1. NbW₄Co₅ [P4/mmm]: PBEsol volume of the conventional unit cell (10 atoms) 130.6 Å³, volume per atom 13.06 Å³
2. zinc-blende CdO: PBEsol unit-cell volume (8 atoms) 130.6 Å³, volume per atom 16.33 Å³
3. monoclinic Sm₂Ti₂O₇: r2SCAN unit cell volume 532.8 Å³, number of formula units Z 4
4. WSi₃C₄ [R3m]: SevenNet-l3i5 (machine-learned potential) unit cell volume (hexagonal axes) 267.8 Å³, number of formula units Z 3
5. W3Se2S4 [P3m1]: r²SCAN+rVV10 volume of the conventional unit cell 175.5 Å³, number of formula units Z 1
6. CaMgZnN2 [P2/c]: MACE-MPA-0 (machine-learned potential) cell volume V 258.6 Å³, number of formula units Z 4
7. Nb₃MoV₈ [P4̄m2]: PBEsol unit-cell volume (12 atoms) 174.1 Å³
8. SrGe2 [R-3m]: optPBE-vdW unit-cell volume (hexagonal axes, 9 atoms) 246.6 Å³
9. GeP [P3̄m1]: optB88-vdW cell volume V (4 atoms) 86.23 Å³
10. CuAu-ordered Ga₀.₅Al₀.₅N: r²SCAN+rVV10 unit-cell volume (4 atoms) 43.44 Å³, volume per atom 10.86 Å³
11. 1T-NbTe₂ [P3̄m1]: rev-vdW-DF2 cell volume V (3 atoms) 79.39 Å³
12. NbVSe4 [P2/m]: r2SCAN unit cell volume 136.0 Å³, number of atoms in the cell 6, volume per atom 22.67 Å³
13. TiMoS₃Se [R3m]: r²SCAN+D3(BJ) unit cell volume (hexagonal axes) 341.8 Å³, number of atoms in the cell 18, volume per atom 18.99 Å³
14. CsCdInTe₃ [C2/c]: r²SCAN0 unit cell volume 3914 Å³, number of atoms in the cell 96
15. Pd3Al [P4/mbm]: r2SCAN unit cell volume 116.6 Å³, number of atoms in the cell 8
16. Rb₃KBa₂Cu₂ [P3]: r2SCAN conventional cell volume 2035 Å³, number of formula units Z 4
17. wurtzite LaN: PBEsol cell volume (Z = 2) 85.22 Å³
18. SnGe₂Si₂ [Cm]: PET-MAD-S 1.6 (machine-learned potential) unit-cell volume 477.3 Å³, number of formula units Z 4, volume per atom 23.86 Å³
19. beta-TeI [C2/m]: r²SCAN+rVV10 volume of the unit cell (Z = 8) 633.6 Å³
20. Mo₃Cr₅ [P4/mmm]: MACE-MPA-0 (machine-learned potential) unit-cell volume 106.9 Å³, number of formula units Z 1, volume per atom 13.37 Å³
21. Sc3In2Al [P4/mmm]: r2SCAN cell volume V 127.6 Å³, number of atoms in the cell 6, volume per atom 21.26 Å³
22. alpha-PbO2 [Pbcn]: PET-OMAD-S+D3(BJ) (machine-learned potential) unit cell volume (12 atoms) 161.6 Å³
23. Al [I4₁/amd]: CHGNet 0.3.0 (machine-learned potential) volume of the unit cell (4 atoms) 75.57 Å³
24. K2Tl2SnCl6 [C2/m]: r²SCAN+rVV10 cell volume V (22 atoms) 716.5 Å³
25. Ba₄Tb₈Rh₁₄Ir₉ [P2/m]: r2SCAN unit cell volume 671.0 Å³, number of atoms in the cell 35, volume per atom 19.17 Å³
26. Ba2SrV2O8 [R-3m]: PBEsol conventional cell volume (hexagonal axes) 590.7 Å³, number of atoms in the cell 39
27. C4H8N12O6 [P21/c]: rVV10 cell volume 579.0 Å³, number of atoms in the cell 60
28. Zr3SiC2 [P63/mmc]: r2SCAN unit cell volume (12 atoms) 182.6 Å³, volume per atom 15.22 Å³
29. RbMgFe₂Cl₈ [C2/m]: r²SCAN+U+rVV10 unit cell volume (Z = 2) 645.8 Å³
30. fcc Ta: PBEsol unit cell volume 72.74 Å³, number of atoms in the cell 4
31. MgCu₅S₃Te₃ [P3m1]: r2SCAN conventional cell volume 258.7 Å³, number of formula units Z 1
32. CaRh₂Al₈ [Pbam]: r2SCAN cell volume (Z = 4) 755.0 Å³, volume per atom 17.16 Å³